DFT results

With DFT-r2SCAN, we obtain for monoclinic HfGeSi2O8 [P2, #3] a cell volume of 122.8 Å³ and a number of formula units Z of 1.
With DFT-r2SCAN, we obtain for tetragonal YScNb2O8 [I-4, #82] a unit cell volume of 279.3 Å³ and a number of atoms in the cell of 24.
With PBEsol+D3, we obtain for tetragonal Ba2HgP2 [I4/mmm, #139] a unit cell volume of 335.2 Å³ and a number of atoms in the cell of 10.
Calculations on tetragonal SrCu2Sb2 [P4/nmm, #129] with PET-OMAD-S (machine-learned potential) yield a unit cell volume (10 atoms) of 217.5 Å³.
With SevenNet-l3i5 (machine-learned potential), we obtain for Mg6TiSe8 [Fm-3m] a unit cell volume (60 atoms) of 1315 Å³ and a volume per atom of 21.92 Å³.
With DFT-r2SCAN, we obtain for orthorhombic PbZrF6 [Cmme, #67] a cell volume of 451.5 Å³ and a number of formula units Z of 4.
With DFT-r2SCAN, we obtain for orthorhombic NaCuCl3 [Pnma, #62] a unit cell volume of 420.6 Å³, a number of atoms in the cell of 20 and a volume per atom of 21.03 Å³.
Calculations on monoclinic EuSr2WO6 [P2_1/c, #14] with PBE+U yield a conventional cell volume of 305.8 Å³ and a number of atoms in the cell of 20.
With DFT-r2SCAN, we obtain for tetragonal ScPdIn2 [P4/mmm, #123] a unit cell volume (4 atoms) of 79.37 Å³.
With DFT-r2SCAN, we obtain for monoclinic ZrSiO4 [P2, #3] a unit cell volume (18 atoms) of 338.8 Å³.
Calculations on tetragonal Ca2HfZrO6 [P4/mmm, #123] with DFT (LDA) yield a unit cell volume of 131.7 Å³ and a number of formula units Z of 1.
Calculations on tetragonal Hg4Te3S [P-4m2, #115] with r2SCAN+rVV10 yield a conventional cell volume of 258.3 Å³ and a number of formula units Z of 1.
Calculations on monoclinic PdGa2F8 [C2/m, #12] with r2SCAN+rVV10 yield a cell volume (22 atoms) of 252.6 Å³ and a volume per atom of 11.48 Å³.
Calculations on tetragonal Li2Mg2NiIrSn2 [P-4m2, #115] with DFT-r2SCAN yield a cell volume V (8 atoms) of 126.4 Å³.
With r2SCAN+rVV10, we obtain for SnBi6Sb2Se [C2] a volume of the unit cell of 651.2 Å³ and a number of atoms in the cell of 20.
Calculations on monoclinic Al4InGaP4As2 [Cm, #8] with GFN1-xTB (tight binding) yield a cell volume V (24 atoms) of 536.0 Å³.
With PET-OMat-S (machine-learned potential), we obtain for monoclinic Nb2PtCu [C2/m, #12] a volume of the conventional unit cell (8 atoms) of 127.0 Å³.
Calculations on Na4Ca2O [P-3m1] with DFT-r2SCAN yield a unit-cell volume of 208.1 Å³ and a number of atoms in the cell of 7.
Calculations on orthorhombic HfRhPtAu [Pmmm, #47] with DFT-HSE06 yield a unit cell volume of 64.49 Å³, a number of atoms in the cell of 4 and a volume per atom of 16.12 Å³.
With DFT-r2SCAN, we obtain for trigonal BaCaCu2P2 [P-3m1, #164] a unit cell volume of 124.1 Å³, a number of formula units Z of 1 and a volume per atom of 20.68 Å³.
With SevenNet-l3i5 (machine-learned potential), we obtain for TiCu2Al [Fm-3m] a unit cell volume of 218.4 Å³ and a number of formula units Z of 4.
With DFT-PBE, we obtain for orthorhombic Mn2FeGe [Ama2, #40] a unit cell volume (Z = 4) of 192.0 Å³ and a volume per atom of 12.00 Å³.
Calculations on tetragonal TiTaNb2 [P4mm, #99] with DFT-PBEsol yield a unit cell volume (Z = 1) of 69.00 Å³.
With r2SCAN+rVV10, we obtain for triclinic C20H16N4O16Yb2 [P-1, #2] a cell volume V (58 atoms) of 559.1 Å³ and a volume per atom of 9.640 Å³.